DFT results

compound  symmetry  system  theory  result
Mg-Ag-Au compound Mg6AgAu  P-6m2, no. 187  -  r2SCAN meta-GGA  plasma energy 6.87 eV; vF,rms 10.8 ×10⁵ m/s; resistivity–mean free path product (ρλ) 11.6 ×10⁻¹⁶ Ω m²; ħω_p,min 6.79 eV; maximum plasma frequency 7.03 eV; electrical resistivity times electron mean free path (ρ·λ) for transport along the best axis 11.2 ×10⁻¹⁶ Ω m²
hafnium sulfide HfS2  Fd-3m, no. 227  (111) surface plane, terminated by half a layer of Hf, with 4 S beneath, from the bulk band edges  HSE06 hybrid DFT  E_vac − E_VBM 5.07 eV
Gd3WO6Cl3  P63/m, no. 176  at 300 kelvin  r2SCAN meta-GGA  phonon frequency below which 50% of the heat is carried 47 cm⁻¹; phonon frequency below which 90% of the heat is carried 369 cm⁻¹
MgNiP2O7  P-1  at 300 K  r²SCAN+U  phonon frequency below which 50% of the heat is carried 76 cm⁻¹; phonon frequency below which 90% of the heat is carried 212 cm⁻¹
NiIrSi  Pnma  -  r2SCAN meta-GGA  worst-axis ρ0λ 19.8 ×10⁻¹⁶ Ω m²
CoMnB2O5  P-1, no. 2  -  r²SCAN+U  modulus of the manganese nuclear quadrupole coupling e²Qq/h 18.8 MHz; highest Mn NQR frequency 5.55 MHz
potassium strontium molybdenum chloride KSrMoCl6  P-31c, no. 163  -  r²SCAN+U+rVV10  energy above the ground-state hull 42 meV atom⁻¹; theoretical density 2.69 g/cm3
calcium manganese ruthenium oxide Ca2MnRuO6  P21/c, no. 14  -  HSE06 hybrid DFT  calculated single-spin-channel band gap 3.30 eV
Nb2CrIr9  P4/mmm  -  r2SCAN meta-GGA  local magnetic moment on Nb 0.04 μ_B; local magnetic moment on Cr 2.43 μ_B
Sr2PbMnBr8  P2/m  -  r²SCAN+U+rVV10  calculated VBM–CBM gap 3.75 eV
Ag-Al compound Ag3Al4  R-3m, no. 166  -  r2SCAN meta-GGA  mean Bader basin volume V_Bader of Ag 19.3 Å3; mean Bader basin volume V_Bader of Al 14.3 Å3
Y-Ta-Fe compound YTaFe2  P4/mmm, no. 123  -  r2SCAN meta-GGA  Fe-site Vzz 1.92 ×10²¹ V/m²; Fe-site field-gradient asymmetry parameter 0.00